Calculated properties

DFT-r2SCAN run on MgTaRhIr (I-4m2) finished: average net Bader charge per Mg atom = 1.61 e, average net Bader charge per Ta atom = 1.47 e, average net Bader charge per Rh atom = -1.19 e, average net Bader charge per Ir atom = -1.89 e
DFT-r2SCAN run on Ir2 W1 (Pnma) finished: average net Bader charge per W atom = 1.17 e, average net Bader charge per Ir atom = -0.59 e
DFT-r2SCAN run on LaNi9Ge4 (I4/mcm) finished: average net Bader charge per La atom = 1.61 e, average net Bader charge per Ni atom = -0.17 e, average net Bader charge per Ge atom = -0.01 e
DFT-r2SCAN run on Co1 Ge2 Tm1 (Cmcm) finished: average net Bader charge per Tm atom = 1.66 e, average net Bader charge per Co atom = -0.60 e, average net Bader charge per Ge atom = -0.53 e
DFT-r2SCAN run on RbNaIn4 (P6/mmm) finished: average net Bader charge per Rb atom = 0.73 e, average net Bader charge per Na atom = 0.82 e, average net Bader charge per In atom = -0.39 e
DFT-r2SCAN run on Au8 Pd2 Y1 (C2/m) finished: average net Bader charge per Y atom = 1.86 e, average net Bader charge per Pd atom = 0.06 e, average net Bader charge per Au atom = -0.25 e
DFT-r2SCAN run on Sc6SnS4 (Cmcm) finished: average net Bader charge per Sc atom = 1.45 e, average net Bader charge per Sn atom = -1.99 e, average net Bader charge per S atom = -1.68 e
DFT-r2SCAN run on Ca2 Mg1 P2 (Cmc2_1) finished: average net Bader charge per Ca atom = 1.43 e, average net Bader charge per Mg atom = 1.58 e, average net Bader charge per P atom = -2.23 e
DFT-r2SCAN run on Ba2 Ir1 O6 Ta1 (Fm-3m) finished: average net Bader charge per Ba atom = 1.59 e, average net Bader charge per Ir atom = 1.52 e, average net Bader charge per Ta atom = 2.91 e, average net Bader charge per O atom = -1.27 e
r2SCAN+rVV10 run on B1 Se3 Tl3 (P2_1/m) finished: average net Bader charge per Tl atom = 0.54 e, average net Bader charge per B atom = 0.91 e, average net Bader charge per Se atom = -0.85 e
DFT-r2SCAN run on Ca3 La2 Y2 (Cmmm) finished: average net Bader charge per Ca atom = 0.77 e, average net Bader charge per La atom = -0.50 e, average net Bader charge per Y atom = -0.66 e
DFT-r2SCAN run on Ba2 Ge1 O4 (P2_1/m) finished: average net Bader charge per Ba atom = 1.60 e, average net Bader charge per Ge atom = 2.32 e, average net Bader charge per O atom = -1.38 e
DFT-r2SCAN run on Rh1 Zr1 (Cmcm) finished: average net Bader charge per Zr atom = 1.58 e, average net Bader charge per Rh atom = -1.58 e
DFT-r2SCAN run on Ga3 Ir4 Sc1 (P4/mmm) finished: average net Bader charge per Sc atom = 1.61 e, average net Bader charge per Ir atom = -0.99 e, average net Bader charge per Ga atom = 0.79 e
DFT-r2SCAN run on Al1 Ga1 Y2 (P2_1/m) finished: average net Bader charge per Y atom = 1.54 e, average net Bader charge per Ga atom = -2.20 e, average net Bader charge per Al atom = -0.87 e
DFT-r2SCAN run on Ca1 In2 O4 (Fd-3m) finished: average net Bader charge per Ca atom = 1.59 e, average net Bader charge per In atom = 1.92 e, average net Bader charge per O atom = -1.36 e
DFT-r2SCAN run on Fe3 Hf1 Si2 (C2/m) finished: average net Bader charge per Hf atom = 1.67 e, average net Bader charge per Fe atom = -0.18 e, average net Bader charge per Si atom = -0.57 e
r2SCAN+rVV10 run on Ba4 F2 Te3 (C2/m) finished: average net Bader charge per Ba atom = 1.47 e, average net Bader charge per Te atom = -1.39 e, average net Bader charge per F atom = -0.87 e
DFT-r2SCAN run on YMgSe2 (R3m) finished: average net Bader charge per Y atom = 1.50 e, average net Bader charge per Mg atom = 1.68 e, average net Bader charge per Se atom = -1.59 e
DFT-r2SCAN run on Ag1 S4 Sc6 (Cmcm) finished: average net Bader charge per Ag atom = -2.23 e, average net Bader charge per Sc atom = 1.48 e, average net Bader charge per S atom = -1.66 e
r2SCAN+rVV10 run on Bi1 Sb1 Sn4 (Pmmm) finished: average net Bader charge per Sn atom = 0.06 e, average net Bader charge per Bi atom = -0.04 e, average net Bader charge per Sb atom = -0.19 e
DFT-r2SCAN run on Bi2 O2 S1 (C2/c) finished: average net Bader charge per Bi atom = 1.76 e, average net Bader charge per O atom = -1.25 e, average net Bader charge per S atom = -1.02 e
DFT-r2SCAN run on La6RhAu2 (P21/c) finished: average net Bader charge per La atom = 0.96 e, average net Bader charge per Rh atom = -1.78 e, average net Bader charge per Au atom = -1.99 e
r2SCAN+rVV10 run on Br6 Cs1 Hf1 Rb1 (P-31c) finished: average net Bader charge per Cs atom = 0.87 e, average net Bader charge per Rb atom = 0.87 e, average net Bader charge per Hf atom = 2.35 e, average net Bader charge per Br atom = -0.68 e
r2SCAN+U run on Fe1 O12 P3 Sr2 (C2/c) finished: average net Bader charge per Sr atom = 1.70 e, average net Bader charge per Fe atom = 2.07 e, average net Bader charge per P atom = 3.87 e, average net Bader charge per O atom = -1.42 e
r2SCAN+rVV10 run on Mn1 Pu2 Se6 Tl3 (C2/m) finished: average net Bader charge per Tl atom = 0.55 e, average net Bader charge per Mn atom = 1.20 e, average net Bader charge per Pu atom = 1.75 e, average net Bader charge per Se atom = -1.06 e
r2SCAN+U run on Ag3 Br12 Cs4 Np1 (Im-3m) finished: average net Bader charge per Cs atom = 0.88 e, average net Bader charge per Ag atom = 0.60 e, average net Bader charge per Np atom = 2.10 e, average net Bader charge per Br atom = -0.62 e
DFT-r2SCAN run on Au4 Ba2 Bi1 Ge3 (P-4m2) finished: average net Bader charge per Ba atom = 1.34 e, average net Bader charge per Au atom = -0.76 e, average net Bader charge per Ge atom = 0.07 e, average net Bader charge per Bi atom = 0.16 e
DFT-r2SCAN run on Ca2AuGeSi2 (Fmmm) finished: average net Bader charge per Ca atom = 1.43 e, average net Bader charge per Au atom = -1.41 e, average net Bader charge per Ge atom = -0.85 e, average net Bader charge per Si atom = -0.30 e
DFT-r2SCAN run on Ti5Ga2Sb2 (Cmce) finished: average net Bader charge per Ti atom = 1.19 e, average net Bader charge per Ga atom = -1.50 e, average net Bader charge per Sb atom = -1.47 e
DFT-r2SCAN run on Mn4 Rb1 S8 (R-3m) finished: average net Bader charge per Rb atom = 0.88 e, average net Bader charge per Mn atom = 1.34 e, average net Bader charge per S atom = -0.78 e
r2SCAN+rVV10 run on Cl3 Fr4 I1 (Cmmm) finished: average net Bader charge per Fr atom = 0.85 e, average net Bader charge per I atom = -0.80 e, average net Bader charge per Cl atom = -0.87 e